AgPdV<sub>2</sub>S<sub>4</sub> (P-3m1); PBEsol; unit cell volume 126.1 Å³; number of atoms in the cell 8; volume per atom 15.76 Å³
PtNi<sub>2</sub>CuO<sub>5</sub> (P2/m); r2SCAN+U; unit cell volume (36 atoms) 386.6 Å³; volume per atom 10.74 Å³
Nb<sub>2</sub>CuSb<sub>3</sub> (P-4m2); r2SCAN; unit cell volume (Z = 1) 119.0 Å³
SnRu<sub>2</sub>Zr (Fm-3m); optB86b-vdW; unit cell volume 266.3 Å³; number of formula units Z 4; volume per atom 16.64 Å³
In<sub>3</sub>Zr<sub>4</sub>Hf<sub>2</sub>Mg<sub>3</sub> (P-1); r2SCAN; unit cell volume 259.5 Å³; number of formula units Z 1; volume per atom 21.62 Å³
NiAl (Cmmm); BEEF-vdW; unit cell volume (Z = 6) 171.4 Å³
SnHf<sub>3</sub>O<sub>8</sub> (Pmm2); MACE-MPA-0 (machine-learned potential); unit cell volume (12 atoms) 136.7 Å³
B2 LuAu; r2SCAN; unit cell volume (2 atoms) 43.03 Å³; volume per atom 21.52 Å³
ZnSn<sub>2</sub>N (P6<sub>3</sub>/mmc); MS0; unit cell volume 141.0 Å³; number of formula units Z 2
Th<sub>2</sub>CCl<sub>2</sub> (P-3m1); r2SCAN+rVV10; unit cell volume (Z = 1) 120.9 Å³
As2STe2 (P2/m); LDA; unit cell volume 241.7 Å³; number of atoms in the cell 10; volume per atom 24.17 Å³
L12 Pt<sub>3</sub>Ti; rev-vdW-DF2; unit cell volume 60.58 Å³; number of formula units Z 1; volume per atom 15.14 Å³
PtMnCuO<sub>6</sub> (P-31c); r2SCAN; unit cell volume 179.3 Å³; number of atoms in the cell 18; volume per atom 9.960 Å³
CoVSi (F-43m); r2SCAN; unit cell volume (Z = 4) 155.8 Å³; volume per atom 12.98 Å³
tetragonal CuGa3Nd (I4mm); r2SCAN; unit cell volume (10 atoms) 183.6 Å³
C8H7Cl4N2O2 (P21/m); r2SCAN+rVV10; unit cell volume 528.1 Å³; number of formula units Z 2
ZnHgS<sub>2</sub> (Pmn2<sub>1</sub>); r2SCAN-L; unit cell volume 182.1 Å³; number of formula units Z 2
GeAsSe (C2/m); r2SCAN+D4; unit cell volume (Z = 4) 341.4 Å³
Ni<sub>5</sub>PdFe<sub>2</sub>Mn<sub>2</sub> (Pmmm); SevenNet-l3i5 (machine-learned potential); unit cell volume (Z = 1) 118.3 Å³; volume per atom 11.83 Å³
Lu<sub>2</sub>C (P-3m1); r2SCAN+D3(BJ)-ATM; unit cell volume 61.56 Å³; number of formula units Z 1
AlMg<sub>3</sub> (Pm-3m); r2SCAN; unit cell volume 82.60 Å³; number of formula units Z 1
Ti4Co2Al5 (P2/m); MACE-MPA-0 (machine-learned potential); unit cell volume (11 atoms) 166.2 Å³
Bi<sub>4</sub>Hg<sub>2</sub>Sr<sub>3</sub>Ba (Cm); MACE-MPA-0 (machine-learned potential); unit cell volume (20 atoms) 757.3 Å³
Sn<sub>5</sub>GaFe<sub>8</sub>Ge<sub>2</sub> (I4/mmm); MACE-MPA-0 (machine-learned potential); unit cell volume (Z = 2) 473.1 Å³
RhScLiGe (F-43m); PBEsol; unit cell volume 234.1 Å³; number of atoms in the cell 16; volume per atom 14.63 Å³
glaserite-type V<sub>2</sub>YK<sub>3</sub>O<sub>8</sub>; r2SCAN; unit cell volume (Z = 1) 228.2 Å³
Zn<sub>4</sub>PtPdLa<sub>2</sub> (Amm2); r2SCAN; unit cell volume (Z = 2) 318.6 Å³
Pt<sub>2</sub>HfSi<sub>2</sub> (I4/mmm); PBEsol; unit cell volume (Z = 2) 157.4 Å³; volume per atom 15.74 Å³
CaZn2In (P4/mmm); vdW-DF-cx; unit cell volume 83.70 Å³; number of atoms in the cell 4; volume per atom 20.93 Å³
HgCu<sub>2</sub>GeSe<sub>2</sub>Te<sub>2</sub> (C2); PBEsol; unit cell volume 405.2 Å³; number of atoms in the cell 16; volume per atom 25.32 Å³
RuTa<sub>3</sub> (Immm); rev-vdW-DF2; unit cell volume 134.2 Å³; number of atoms in the cell 8
Cs<sub>3</sub>BrI<sub>2</sub> (P-3m1); PBEsol+D3(BJ); unit cell volume 296.2 Å³; number of atoms in the cell 6